First-principles data

Formula	Space group	Case	Method	Remark	Result	experiment
AgSn on amorphous HfO2	-	-	r2SCAN	a learned potential made the glass	Φ_m of the separated electrode 4.22 eV; work of adhesion W_ad for rigid separation 0.424 J/m²	-
L10 NiPd	-	-	PBEsol+SOC	doubtful: the run may have ended in a false, metastable or unconverged electronic or spin state	magnetic moment per atom 0.00 μB/atom	-
rutile (titanium(IV) oxide)	-	gap: own, wavelength: 589, thickness: 500	r2SCAN	-	calculated optical absorption edge minus bandgap 0.53 eV; calculated Kane energy at the minimum direct band gap 0.00 eV; index of refraction at 589 nm 2.92; birefringence at 589 nm 0.247	refractive index 2.8 (rutile, powder, filler pigment), size of the birefringence 0.287 (rutile, mean value)
TaNb2Rh	Ama2, orthorhombic	-	r2SCAN	-	E_form -0.33 eV atom⁻¹	-